First-principles data

Within a dielectric-dependent hybrid+SOC, an AgNbO₃/BiScO₃ heterostructure, pseudomorphic on BiScO₃(001) (remark: this method failed a lab check: barrier for electrons) is found to have a barrier height for electrons going from AgNbO₃ to BiScO₃ of 1.124 eV.
a GaAs₀.₃₇₅P₀.₁₈₇₅Sb₀.₄₃₇₅/Zn₀.₄₃₇₅Cd₀.₁₈₇₅Mg₀.₃₇₅Se heterostructure, pseudomorphic on InP(110) was studied in HSE06+SOC (remark: this method failed a lab check: barrier for electrons), where its barrier height for electrons going from GaAs₀.₃₇₅P₀.₁₈₇₅Sb₀.₄₃₇₅ to Zn₀.₄₃₇₅Cd₀.₁₈₇₅Mg₀.₃₇₅Se equals 0.018 eV.